r²SCAN+SOC run on monoclinic KSbB₂O₆ in Cc, negative charge carriers (e⁻) finished: S at carrier concentration 1e+18 cm⁻³ and T = 300 K = -437 uV/K, S at carrier concentration 1e+19 cm⁻³ and T = 300 K = -244 uV/K, S at carrier concentration 1e+20 cm⁻³ and T = 300 K = -87 uV/K, S at carrier concentration 1e+21 cm⁻³ and T = 300 K = -22 uV/K
r²SCAN+SOC run on orthorhombic K₂O₂ (potassium peroxide) in Cmce, p-type carriers (remark: The holes are so heavy that they may hop rather than move in bands, which the calculation assumes) finished: S at carrier concentration 1e+18 cm⁻³ and T = 300 K = 815 uV/K, S at carrier concentration 1e+19 cm⁻³ and T = 300 K = 617 uV/K, S at carrier concentration 1e+20 cm⁻³ and T = 300 K = 420 uV/K, S at carrier concentration 1e+21 cm⁻³ and T = 300 K = 236 uV/K
HSE06+SOC run on Ba3Sc4O9 in R-3m, electrons finished: S at carrier concentration 1e+18 cm⁻³ and T = 300 K = -688 uV/K, S at carrier concentration 1e+19 cm⁻³ and T = 300 K = -490 uV/K, S at carrier concentration 1e+20 cm⁻³ and T = 300 K = -294 uV/K, S at carrier concentration 1e+21 cm⁻³ and T = 300 K = -113 uV/K
r²SCAN+SOC run on monoclinic PtP₂O₇ (platinum pyrophosphate) in P2₁/c, negative charge carriers (e⁻) finished: S at carrier concentration 1e+18 cm⁻³ and T = 300 K = -567 uV/K, S at carrier concentration 1e+19 cm⁻³ and T = 300 K = -369 uV/K, S at carrier concentration 1e+20 cm⁻³ and T = 300 K = -174 uV/K, S at carrier concentration 1e+21 cm⁻³ and T = 300 K = -71 uV/K
r²SCAN+SOC run on TlHgAsS3 in Cmce, electrons finished: S at carrier concentration 1e+18 cm⁻³ and T = 300 K = -430 uV/K, S at carrier concentration 1e+19 cm⁻³ and T = 300 K = -237 uV/K, S at carrier concentration 1e+20 cm⁻³ and T = 300 K = -83 uV/K
r²SCAN+SOC run on hexagonal SnTa₃S₆ in P6₃/mcm, negative charge carriers (e⁻) (remark: The undoped crystal's own electrons and holes change the coefficient by 10 μV/K or more up to 10²¹ per cm³ at 300 K, up to 10²¹ at 600 K and up to 10²¹ at 900 K, and the second set's often at heavier doping and lower temperature too. Those values, of which some even have their sign reversed, hang on the overlap, and on giving electrons and holes the same relaxation time. r2SCAN can close a real gap. HSE06 gives these bands no gap) finished: S at carrier concentration 1e+18 cm⁻³ and T = 300 K = 12 uV/K, S at carrier concentration 1e+19 cm⁻³ and T = 300 K = 12 uV/K, S at carrier concentration 1e+20 cm⁻³ and T = 300 K = 12 uV/K, S at carrier concentration 1e+21 cm⁻³ and T = 300 K = 15 uV/K
r²SCAN+SOC run on tetragonal MgAl₂GeN₄ in I4̄2m, negative charge carriers (e⁻) finished: S at carrier concentration 1e+18 cm⁻³ and T = 300 K = -364 uV/K, S at carrier concentration 1e+19 cm⁻³ and T = 300 K = -182 uV/K, S at carrier concentration 1e+20 cm⁻³ and T = 300 K = -96 uV/K, S at carrier concentration 1e+21 cm⁻³ and T = 300 K = -31 uV/K
HSE06+SOC run on monoclinic Sr₂CrO₅ in C2/m, negative charge carriers (e⁻) (remark: The electrons are so heavy that they may hop rather than move in bands, which the calculation assumes) finished: S at carrier concentration 1e+18 cm⁻³ and T = 300 K = -790 uV/K, S at carrier concentration 1e+19 cm⁻³ and T = 300 K = -592 uV/K, S at carrier concentration 1e+20 cm⁻³ and T = 300 K = -394 uV/K, S at carrier concentration 1e+21 cm⁻³ and T = 300 K = -199 uV/K